{"formula": "Fe6GeMn", "sg": "P-6m2", "xc": "r²SCAN", "magnetic moment per formula unit [μB]": 10.35}
{"formula": "Ba3Fe2Se9Sr", "sg": "P3m1", "xc": "SOGGA", "remark": "not the ground state", "magnetic moment per formula unit [μB]": 0.01}
{"formula": "Cs2TaTe3", "sg": "Imm2", "xc": "PBE", "magnetic moment per formula unit [μB]": 0.00}
{"formula": "Dy2NiMnO6", "sg": "P21/c", "xc": "r²SCAN+U", "remark": "4f moments left out", "magnetic moment per formula unit [μB]": 5.0}
{"formula": "Co2La2O5", "sg": "Pbam", "xc": "r²SCAN", "remark": "another spin order may be lower", "magnetic moment per formula unit [μB]": 4.71}
{"formula": "F7KSc2", "sg": "Cmmm", "xc": "PBEsol", "magnetic moment per formula unit [μB]": 0.00}
{"formula": "Zr2Sn2C", "sg": "R-3m", "xc": "r²SCAN", "magnetic moment per formula unit [μB]": 0.00}
{"formula": "AtLuO", "sg": "P21/c", "xc": "r²SCAN+D4", "magnetic moment per formula unit [μB]": 0.00}
{"formula": "Gd2PbPd2", "sg": "P4/mbm", "xc": "r²SCAN", "remark": "other calculations of this phase find no net moment", "magnetic moment per formula unit [μB]": 14.52}
{"formula": "HgO2Sr", "sg": "R-3", "xc": "r²SCAN", "magnetic moment per formula unit [μB]": 0.00}
{"formula": "HfMoS2Te2", "sg": "P-3m1", "xc": "rVV10+SOC", "remark": "doubtful", "magnetic moment per formula unit [μB]": 0.01}
{"formula": "Be3PN", "sg": "R3c", "xc": "r²SCAN", "magnetic moment per formula unit [μB]": 0.00}
{"formula": "Ce3N6NpZr2", "sg": "C2/m", "xc": "r²SCAN", "magnetic moment per formula unit [μB]": 0.00}
{"formula": "ZrO2", "sg": "Pmma", "xc": "PBE", "magnetic moment per formula unit [μB]": 0.00}
{"formula": "Ag2O4Sr", "sg": "Cmmm", "xc": "r²SCAN", "magnetic moment per formula unit [μB]": 0.00}
{"formula": "BaNi2O7Y2", "sg": "I4/mmm", "xc": "r²SCAN", "remark": "another spin order may be lower", "magnetic moment per formula unit [μB]": 1.99}